Calculated properties

At the r²SCAN+rVV10 level, C4A3 (I-43m) shows a total magnetic moment per formula unit of 0.00 Bohr magnetons.
At the PBE level, TiVO4 (Cm) shows a total magnetic moment per formula unit of 1.00 Bohr magnetons.
At the r²SCAN+rVV10 level, TlBiO2 (P21/m) shows a magnetic moment of 0.00 μB per formula unit.
According to r2SCAN, Rb4PbNp3O12 (Im-3m) has a magnetic moment of 0.00 μB per formula unit.
At the r²SCAN+rVV10 level, Cu3TeI (P213) shows a total magnetic moment per formula unit of 0.00 μB.
According to r²SCAN+rVV10, iridium diphosphide (P21/c) has a magnetic moment of 0.00 μB/formula unit.
According to r²SCAN+U, double perovskite Ba2NiMoO6 has a magnetic moment of 0.00 μB/formula unit.
According to GAM, MnCoPtAl (F-43m) has a total spin moment of 5.07 μB per formula unit.
At the r²SCAN+rVV10 level, Bi2Ta3S6 (P63/mcm) shows a total magnetic moment of 0.00 μB per formula unit.
According to r²SCAN+rVV10, Na2BeI4 (Fd-3m) has a total spin moment per formula unit of 0.00 μB.
At the PBEsol+SOC level, LiFeHfTiO6 (R3) (remark: another spin order may be lower) shows a total magnetic moment per formula unit of 5.00 Bohr magnetons.
At the r2SCAN level, UFe3B2 (P6/mmm) shows a net moment of 1.23 μB/formula unit.
At the r2SCAN level, ScZr2S4 (Cmmm) shows a net magnetic moment of 0.00 μB/formula unit.
At the r²SCAN+rVV10 level, UH2Br2 (C2/m) shows a net moment of 2.0 μB/formula unit.
At the r2SCAN level, NaPdPtO4 (Imma) shows a net magnetisation of 0.00 μB per formula unit.
According to r²SCAN+rVV10, Mn2Ni5Pd (I4/mmm) has a total magnetic moment per formula unit of 11.00 μB.